Within r2SCANh, Ga2AlBN4 in P-42m (+2.25% biaxial strain in the (001) plane) is found to have a calculated bandgap energy of 4.0 eV.
cubic PdSbAs in P213 was studied in PBEsol with the coupling to phonons, where its Sommerfeld constant γ equals 2.63 mJ/(mol K²).
Within r2SCAN, for the best-conducting or the mean polarisation, cubic NaRe2O6 in Fm-3m (wavelength: 633, thickness: 10) is found to have an energy of the lowest-lying plasmon mode for the most conducting or the mean polarization of 2.63 eV.
orthorhombic SiSbH in Cmc21 was studied in HSE06+D3, where its total magnetic moment per atom equals 0.0 μ_B/atom.
cubic ZrW2 in Fd-3m was studied in PBEsol, where its D(E) averaged from about 0.2 eV below to about 0.2 eV above E_F equals 0.465 states/eV per atom, its direction-averaged Drude plasma frequency equals 4.677 eV and its bulk resistivity × MFP, directional mean equals 14.50 10⁻¹⁶ Ω m².
luzonite-type In0.25Ga0.75P was studied in PBEsol, where its Voigt–Reuss–Hill shear modulus equals 46.01 GPa, its VRH-averaged elastic modulus E equals 115.7 GPa, its maximum phonon frequency at Γ (simulation cell) equals 357.1 cm⁻¹, its energy relative to the composition-weighted average of InP and GaP in their F-43m forms equals 21.05 meV per atom, its Poisson's ratio (Voigt–Reuss–Hill average) equals 0.257 and its empirical-model Hv equals 6.947 GPa.
Within an estimate of Eu²⁺'s light (r2SCAN+U ΔSCF and a learned potential's force constants, scaled to measurement), orthorhombic CsCaThF7 in Amm2 is found to have an estimated Eu²⁺ 5d–4f emission energy of 2.69 eV.
LaReSi in P4/nmm was studied in r2SCAN, where its E_f equals -0.4 eV/atom.